Simulation summary

r2SCAN+rVV10 gives Mn₂GeSe₄ [I-42m] a highest phonon frequency of 289 cm-1, a highest longitudinal phonon frequency at gamma of 289 cm-1, a mean phonon frequency of 157 cm-1, a Debye temperature of the mean phonon frequency of 301 K, a widest phonon gap of 11 cm-1 and a zero point energy of 29.2 meV/atom. r2SCAN+rVV10 gives CrNbSe4S [P21/m] a highest phonon frequency of 367 cm-1, a mean phonon frequency of 188 cm-1, a Debye temperature of the mean phonon frequency of 360 K, a widest phonon gap of 13 cm-1, a zero point energy of 34.9 meV/atom and an isochoric specific heat at 298 K of 0.328 J/(g K). r2SCAN+rVV10 predicts that yttrium silver telluride (YAg₃Te₃) [R-3] has a highest phonon frequency of 175 cm-1, a highest longitudinal phonon frequency at gamma of 173 cm-1, a mean phonon frequency of 93 cm-1, a Debye temperature of the mean phonon frequency of 178 K, a widest phonon gap of 0 cm-1 and a zero point energy of 17.2 meV/atom. r2SCAN meta-GGA gives alpha-Cu₂V₂O₇ a highest phonon frequency of 992 cm-1, a highest longitudinal phonon frequency at gamma of 992 cm-1, a mean phonon frequency of 382 cm-1, a Debye temperature of the mean phonon frequency of 733 K, a widest phonon gap of 127 cm-1 and a zero point energy of 71.1 meV/atom. r2SCAN+U predicts that Fe(BF₄)F [C2/c] (remark: has imaginary modes) has a highest phonon frequency of 1147 cm-1 and a highest longitudinal phonon frequency at gamma of 1146 cm-1. r2SCAN meta-GGA gives YCoAl₂ intermetallic [Cmcm] a highest phonon frequency of 356 cm-1, a mean phonon frequency of 211 cm-1, a Debye temperature of the mean phonon frequency of 405 K, a widest phonon gap of 0 cm-1, a zero point energy of 39.2 meV/atom and an isochoric specific heat at 298 K of 0.449 J/(g K). r2SCAN+U gives CoTeO₄ [P2₁/c] a highest phonon frequency of 756 cm-1, a mean phonon frequency of 385 cm-1, a Debye temperature of the mean phonon frequency of 739 K, a widest phonon gap of 37 cm-1, a zero point energy of 71.7 meV/atom and an isochoric specific heat at 298 K of 0.442 J/(g K). r2SCAN meta-GGA predicts that 1H-CaAlSi [P-6m2] has a highest phonon frequency of 459 cm-1, a mean phonon frequency of 221 cm-1, a Debye temperature of the mean phonon frequency of 425 K, a widest phonon gap of 16 cm-1, a zero point energy of 41.2 meV/atom and an isochoric specific heat at 298 K of 0.702 J/(g K). r2SCAN meta-GGA gives NdTeF [P4/nmm] a highest phonon frequency of 365 cm-1, a highest longitudinal phonon frequency at gamma of 364 cm-1, a mean phonon frequency of 148 cm-1, a Debye temperature of the mean phonon frequency of 284 K, a widest phonon gap of 0 cm-1 and a zero point energy of 27.6 meV/atom. r2SCAN meta-GGA predicts that zinc tin phosphide (ZnSnP₂) [P-4m2] has a highest phonon frequency of 365 cm-1, a highest longitudinal phonon frequency at gamma of 352 cm-1, a mean phonon frequency of 220 cm-1, a Debye temperature of the mean phonon frequency of 422 K, a widest phonon gap of 96 cm-1 and a zero point energy of 41.0 meV/atom. In the lab, ZnSnP2 (chalcopyrite, I-42d) shows a Debye temperature of 352 K. r2SCAN+U gives cobalt ruthenium fluoride (CoRuF₆) [R-3] a highest phonon frequency of 664 cm-1, a highest longitudinal phonon frequency at gamma of 662 cm-1, a mean phonon frequency of 295 cm-1, a Debye temperature of the mean phonon frequency of 565 K, a widest phonon gap of 59 cm-1 and a zero point energy of 54.8 meV/atom. r2SCAN meta-GGA gives potassium manganese sulfide (K₂Mn₃S₄) [P2/c] a highest phonon frequency of 345 cm-1, a highest longitudinal phonon frequency at gamma of 345 cm-1, a mean phonon frequency of 179 cm-1, a Debye temperature of the mean phonon frequency of 343 K, a widest phonon gap of 34 cm-1 and a zero point energy of 33.2 meV/atom. r2SCAN meta-GGA gives La₃TeO₇ [Cmcm] (remark: has imaginary modes; may be too low, without LO-TO splitting) a highest phonon frequency of 599 cm-1. r2SCAN meta-GGA predicts that copper indium oxide (Cu₆InO₈) [Fm-3m] (remark: may be too low, without LO-TO splitting) has a highest phonon frequency of 591 cm-1. r2SCAN meta-GGA predicts that scandium cobalt silicide (ScCoSi) [Pnma] has a highest phonon frequency of 427 cm-1, a mean phonon frequency of 251 cm-1, a Debye temperature of the mean phonon frequency of 481 K, a widest phonon gap of 29 cm-1, a zero point energy of 46.6 meV/atom and an isochoric specific heat at 298 K of 0.498 J/(g K). r2SCAN+rVV10 predicts that cotunnite (PbCl₂) has a highest phonon frequency of 226 cm-1, a mean phonon frequency of 117 cm-1, a Debye temperature of the mean phonon frequency of 225 K, a widest phonon gap of 0 cm-1, a zero point energy of 21.8 meV/atom and an isochoric specific heat at 298 K of 0.260 J/(g K). Measurements on it find a Debye temperature of 148.7 K (orthorhombic, 298 K, from elastic constants, from Hill average velocities, Brillouin scattering elastic constants).